* Cd2Ge2AsP3 in C2: r²SCAN temperature coefficient of the valence band edge at 300 K (fixed lattice) 0.06 meV/K, zero-point renormalization of the valence band maximum at fixed lattice parameters 15 meV, VBM renormalization at 300 K without thermal expansion 25 meV
* chalcopyrite ZnGeAs2 in I-42d: r²SCAN temperature derivative of the conduction band minimum energy at 300 K without thermal expansion -0.10 meV/K, zero-point renormalization of the conduction band minimum at fixed lattice parameters -12 meV, CBM renormalization at 300 K without thermal expansion -35 meV
* wurtzite-derived Mg2PN3: r²SCAN temperature derivative of the conduction band minimum energy at 300 K without thermal expansion -0.33 meV/K, zero-point renormalization of the conduction band minimum at fixed lattice parameters -201 meV, CBM renormalization at 300 K without thermal expansion -252 meV
* Al1 In3 N4 in Cm, monoclinic: r²SCAN temperature coefficient of the valence band edge at 300 K (fixed lattice) 0.15 meV/K, zero-point renormalization of the valence band maximum at fixed lattice parameters 80 meV, VBM renormalization at 300 K without thermal expansion 108 meV